Calculated properties

r2SCAN with HSE06 band edges predicts that a film of crystalline PtRh on a-ZrO2, with 7 O/nm² at the interface (remark: a learned potential made the glass; doubtful) has a hole injection barrier of 1.612 eV.